crystal	theory	remark	result
interface of Al₀.₂₅Ga₀.₇₅As₀.₉₃₇₅P₀.₀₆₂₅ with GaAsP (P fraction 0.6875) on GaAs(001)	HSE06+SOC	-	conduction band step from the first layer to the second layer -0.027 eV; valence band step from the second layer to the first layer 0.011 eV; calculated E_g(first layer) 1.672 eV; calculated E_g(second layer) 1.656 eV
β-Al1.25Ga0.75O3/β-Al0.25Ga1.75O3 on β-Al1.25Ga0.75O3(−201)	a dielectric-dependent hybrid+SOC	-	conduction band step from the first layer to the second layer -0.915 eV; calculated E_g(first layer) 6.70 eV; calculated E_g(second layer) 5.50 eV
interface of InGaAs (In fraction 0.125) with Al₀.₅₆₂₅Ga₀.₄₃₇₅As₀.₉₃₇₅Sb₀.₀₆₂₅ on In₀.₁₂₅Ga₀.₈₇₅As(001)	HSE06+SOC	-	conduction band step from the first layer to the second layer 0.565 eV; valence band step from the second layer to the first layer 0.214 eV; calculated E_g(first layer) 1.05 eV; calculated E_g(second layer) 1.83 eV
interface of GaAsP (P fraction 0.0625) with In₀.₅Al₀.₂₅Ga₀.₂₅P on GaAs(001)	HSE06+SOC	-	conduction band step from the first layer to the second layer 0.269 eV; valence band step from the second layer to the first layer 0.578 eV; calculated E_g(first layer) 1.35 eV; calculated E_g(second layer) 2.20 eV
interface of InGaP (In fraction 0.1875) with In₀.₁₈₇₅Al₀.₈₁₂₅As₀.₅₆₂₅P₀.₄₃₇₅ on In₀.₁₈₇₅Ga₀.₈₁₂₅P(001)	HSE06+SOC	-	conduction band step from the first layer to the second layer -0.405 eV; valence band step from the second layer to the first layer 0.024 eV; calculated E_g(first layer) 2.201 eV; calculated E_g(second layer) 1.820 eV
AlAs0.6875P0.3125/AlAs0.0625P0.9375 on GaAs(001)	HSE06+SOC	-	conduction band step from the first layer to the second layer -0.269 eV; valence band step from the second layer to the first layer 0.210 eV; calculated E_g(first layer) 1.93 eV; calculated E_g(second layer) 1.87 eV
interface of GaAsP (P fraction 0.625) with In₀.₁₂₅Al₀.₈₇₅As₀.₈₇₅P₀.₁₂₅ on GaAs₀.₇₅P₀.₂₅(001)	HSE06+SOC	-	conduction band step from the first layer to the second layer -0.257 eV; valence band step from the second layer to the first layer 0.232 eV; calculated E_g(first layer) 1.836 eV; calculated E_g(second layer) 1.811 eV
Ge/In0.1875Al0.8125As on GaAs(110)	HSE06+SOC	this method failed a lab check: barrier for electrons	conduction band step from the first layer to the second layer 0.0894 eV
interface of InP with In₀.₅₆₂₅Al₀.₂₅Ga₀.₁₈₇₅As on InP(001)	HSE06+SOC	-	conduction band step from the first layer to the second layer -0.080 eV; valence band step from the second layer to the first layer -0.323 eV; calculated E_g(first layer) 1.384 eV; calculated E_g(second layer) 0.981 eV
interface of HgMgS (Hg fraction 0.25) with ZnSe on ZnSe(001)	HSE06+SOC	-	conduction band step from the first layer to the second layer 0.376 eV; valence band step from the second layer to the first layer -0.932 eV; calculated E_g(first layer) 2.879 eV; calculated E_g(second layer) 2.323 eV
interface of InGaAs (In fraction 0.375) with InGaAs (In fraction 0.1875) on In₀.₁₂₅Al₀.₈₇₅As(001)	HSE06+SOC	-	conduction band step from the first layer to the second layer 0.130 eV; valence band step from the second layer to the first layer 0.0735 eV; calculated E_g(first layer) 0.788 eV; calculated E_g(second layer) 0.992 eV
Al0.5625Ga0.4375N/GaN on Al0.5625Ga0.4375N(0001)	HSE06+SOC	-	conduction band step from the first layer to the second layer -0.667 eV; calculated E_g(first layer) 4.469 eV; calculated E_g(second layer) 3.293 eV
interface of In₀.₁₂₅Ga₀.₈₇₅As₀.₈₁₂₅P₀.₁₈₇₅ with InAlP (In fraction 0.4375) on GaAs(001)	HSE06+SOC	-	conduction band step from the first layer to the second layer 0.123 eV; valence band step from the second layer to the first layer 0.751 eV; calculated E_g(first layer) 1.30 eV; calculated E_g(second layer) 2.18 eV
interface of KTaO₃ with CaTiO₃ on SrTiO₃(001)	a dielectric-dependent hybrid+SOC	this method failed a lab check: barrier for electrons	conduction band step from the first layer to the second layer 0.227 eV
Al0.6875Ga0.3125Sb/In0.125Ga0.875As0.4375Sb0.5625 on InAs(001)	HSE06+SOC	-	conduction band step from the first layer to the second layer -0.862 eV; valence band step from the second layer to the first layer -0.139 eV; calculated E_g(first layer) 1.298 eV; calculated E_g(second layer) 0.297 eV
ZnSe/Cd0.1875Mg0.8125S on GaAs(110)	HSE06+SOC	-	conduction band step from the first layer to the second layer 0.269 eV; valence band step from the second layer to the first layer 1.313 eV; calculated E_g(first layer) 2.318 eV; calculated E_g(second layer) 3.900 eV
InAs0.0625Sb0.9375/In0.8125Ga0.1875Sb on InAs0.0625Sb0.9375(001)	HSE06+SOC	a layer has next to no gap	conduction band step from the first layer to the second layer 0.056 eV; valence band step from the second layer to the first layer -0.050 eV; calculated E_g(first layer) 0.006 eV; calculated E_g(second layer) 0.012 eV
interface of InAlSb (In fraction 0.0625) with In₀.₆₈₇₅Al₀.₃₁₂₅As₀.₅₆₂₅Sb₀.₄₃₇₅ on GaSb(001)	HSE06+SOC	-	conduction band step from the first layer to the second layer -0.787 eV; valence band step from the second layer to the first layer 0.024 eV; calculated E_g(first layer) 1.402 eV; calculated E_g(second layer) 0.639 eV
interface of SiSn (Sn fraction 0.125) with SiGe (Ge fraction 0.125) on Si(001)	HSE06+SOC	-	conduction band step from the first layer to the second layer 0.066 eV; valence band step from the second layer to the first layer 0.357 eV; calculated E_g(first layer) 0.600 eV; calculated E_g(second layer) 1.022 eV
interface of β-(Al0.625Ga0.375)2O3 with β-(Al0.375Ga0.625)2O3 on β-(Al0.375Ga0.625)2O3(010)	a dielectric-dependent hybrid+SOC	-	conduction band step from the first layer to the second layer -0.543 eV; calculated E_g(first layer) 6.595 eV; calculated E_g(second layer) 5.973 eV
In0.125Al0.1875Ga0.6875As/In0.25Ga0.75P on GaAs(001)	HSE06+SOC	-	conduction band step from the first layer to the second layer 0.210 eV; valence band step from the second layer to the first layer 0.325 eV; calculated E_g(first layer) 1.384 eV; calculated E_g(second layer) 1.919 eV
interface of InP with In₀.₄₃₇₅Al₀.₃₁₂₅Ga₀.₂₅As on InP(001)	HSE06+SOC	-	conduction band step from the first layer to the second layer 0.019 eV; valence band step from the second layer to the first layer -0.310 eV; calculated E_g(first layer) 1.384 eV; calculated E_g(second layer) 1.094 eV
Cd0.875Mg0.125S/Zn0.1875Mg0.8125S0.3125Se0.6875 on InP(001)	HSE06+SOC	-	conduction band step from the first layer to the second layer 0.969 eV; valence band step from the second layer to the first layer 0.046 eV; calculated E_g(first layer) 2.309 eV; calculated E_g(second layer) 3.324 eV
Al0.8125Ga0.1875N/Al0.1875Ga0.8125N on AlN(0001)	HSE06+SOC	-	conduction band step from the first layer to the second layer -0.840 eV; calculated E_g(first layer) 5.180 eV; calculated E_g(second layer) 3.693 eV
interface of InPSb (Sb fraction 0.1875) with ZnSeTe (Te fraction 0.9375) on GaSb(110)	HSE06+SOC	this method failed a lab check: barrier for electrons	conduction band step from the first layer to the second layer 1.154 eV